Simulation summary

When YMo3B7 (space group Pnma) is calculated with r²SCAN, the G-modulus is 198 GPa, the elastic modulus (E) is 475 GPa, the Poisson's ratio σ is 0.20, the density ρ is 6.85 g/cm³, the incompressibility K is 263 GPa and the A$_U$ is 0.12.
When YC2 (CaC2 type, I4/mmm) is measured, the density is 4.528 g/cm³. When YC$_2$ (space group C2/m, no. 12) is calculated with r²SCAN, the G-modulus is 57.9 GPa, the elastic modulus (E) is 150 GPa, the Poisson's ratio σ is 0.29, the density ρ is 4.73 g/cm³, the incompressibility K is 120 GPa and the A$_U$ is 5.3.
We ran r²SCAN+rVV10 on MnScTi4Se12 (space group P-31m) and found that its G-modulus is 23 GPa and its elastic modulus (E) is 57 GPa.
When AlSb$_2$Se$_2$Cl$_4$ (space group P$\bar{1}$, no. 2) is calculated with r²SCAN+rVV10, the G-modulus is 5.8 GPa, the elastic modulus (E) is 15.3 GPa, the Poisson's ratio σ is 0.32, the density ρ is 3.63 g/cm³, the incompressibility K is 13.5 GPa and the A$_U$ is 2.7.
We ran r²SCAN on orthorhombic Ag$_8$SiS$_6$ and found that its G-modulus is 12 GPa and its elastic modulus (E) is 34 GPa.
When AgV2O6 (space group P-1) is calculated with r²SCAN+U, the G-modulus is 46 GPa and the elastic modulus (E) is 120 GPa.
We ran r²SCAN+rVV10 on TlIn$_5$S$_7$ (space group P2$_1$/m, no. 11) and found that its G-modulus is 25 GPa and its elastic modulus (E) is 63 GPa.
When Gd2CoSi2 (space group C2/m) is calculated with r²SCAN, the G-modulus is 60.9 GPa, the elastic modulus (E) is 148 GPa, the Poisson's ratio σ is 0.22, the density ρ is 7.38 g/cm³, the incompressibility K is 87.1 GPa and the A$_U$ is 0.43.
When NdSbSe (space group Pnma, no. 62) is calculated with r²SCAN+rVV10, the G-modulus is 31 GPa and the elastic modulus (E) is 78 GPa.
When Sr$_2$Pd$_3$AgGa$_4$ (space group P$\bar{4}$m2, no. 115) is calculated with r²SCAN, the G-modulus is 19.4 GPa, the elastic modulus (E) is 53.9 GPa, the Poisson's ratio σ is 0.39, the density ρ is 7.18 g/cm³, the incompressibility K is 81.5 GPa and the A$_U$ is 1.9.
We ran r²SCAN on Sr$_2$Pd$_3$Ag (space group R$\bar{3}$m, no. 166) and found that its G-modulus is 31.7 GPa, its elastic modulus (E) is 84.0 GPa, its Poisson's ratio σ is 0.33, its density ρ is 7.95 g/cm³, its incompressibility K is 80.7 GPa and its A$_U$ is 0.37.
When P2-NaCoO$_2$ is calculated with r²SCAN+U, the G-modulus is 97.4 GPa, the elastic modulus (E) is 243 GPa, the Poisson's ratio σ is 0.24, the density ρ is 5.06 g/cm³, the incompressibility K is 156 GPa and the A$_U$ is 0.52.
When La$_7$Sn$_3$N$_2$ (space group Cmmm, no. 65) is calculated with r²SCAN, the G-modulus is 30.1 GPa, the elastic modulus (E) is 77.3 GPa, the Poisson's ratio σ is 0.29, the density ρ is 6.80 g/cm³ and the incompressibility K is 59.6 GPa.
When Ti$_2$WNi (space group P4/mmm, no. 123) is calculated with r²SCAN, the G-modulus is 57.4 GPa, the elastic modulus (E) is 156 GPa, the Poisson's ratio σ is 0.36, the density ρ is 9.56 g/cm³, the incompressibility K is 181 GPa and the A$_U$ is 0.41.
We ran r²SCAN+rVV10 on β-BiI (space group C2/m, no. 12) and found that its G-modulus is 7.6 GPa, its elastic modulus (E) is 19.8 GPa, its Poisson's ratio σ is 0.30, its density ρ is 6.89 g/cm³, its incompressibility K is 15.6 GPa and its A$_U$ is 3.5.
We ran r²SCAN on HgP$_2$ (space group P2$_1$/c, no. 14) and found that its G-modulus is 30.5 GPa, its elastic modulus (E) is 78.4 GPa, its Poisson's ratio σ is 0.29, its density ρ is 6.26 g/cm³, its incompressibility K is 60.4 GPa and its A$_U$ is 0.80.
When Cr$_3$OsO$_6$F$_2$ (space group P2$_1$2$_1$2, no. 18) is calculated with r²SCAN+rVV10, the G-modulus is 97 GPa and the elastic modulus (E) is 251 GPa.
We ran r²SCAN on HfTaAl4 (space group F-43m) and found that its G-modulus is 103 GPa, its elastic modulus (E) is 250 GPa, its Poisson's ratio σ is 0.21, its density ρ is 7.94 g/cm³, its incompressibility K is 143 GPa and its A$_U$ is 0.04.
When MnInF3 (space group P213) is calculated with r²SCAN+U, the G-modulus is 19 GPa and the elastic modulus (E) is 52 GPa.
We ran r²SCAN on LaWB$_4$ (space group Pbam, no. 55) and found that its G-modulus is 177 GPa, its elastic modulus (E) is 411 GPa, its Poisson's ratio σ is 0.16, its density ρ is 8.74 g/cm³, its incompressibility K is 202 GPa and its A$_U$ is 0.15.
We ran r²SCAN+U on Ni$_4$AlCrTi$_9$O$_{25}$ (space group P2$_1$, no. 4) and found that its G-modulus is 76 GPa and its elastic modulus (E) is 201 GPa.
We ran r²SCAN on Ca$_2$YAg$_2$ (space group P4/mbm, no. 127) and found that its G-modulus is 18.8 GPa, its elastic modulus (E) is 49.3 GPa, its Poisson's ratio σ is 0.31, its density ρ is 4.60 g/cm³, its incompressibility K is 42.6 GPa and its A$_U$ is 0.61.
When Cs$_2$U$_2$W$_2$O$_{13}$ (space group P$\bar{1}$, no. 2) is calculated with r²SCAN, the G-modulus is 17.2 GPa, the elastic modulus (E) is 44.3 GPa, the Poisson's ratio σ is 0.29, the density ρ is 6.03 g/cm³, the incompressibility K is 25.4 GPa and the A$_U$ is 5.2.
When SrMg$_3$(P$_2$O$_7$)$_2$ (space group P2$_1$/c, no. 14) is calculated with r²SCAN, the G-modulus is 58.7 GPa, the elastic modulus (E) is 146 GPa, the Poisson's ratio σ is 0.24, the density ρ is 3.34 g/cm³, the incompressibility K is 92.6 GPa and the A$_U$ is 0.15.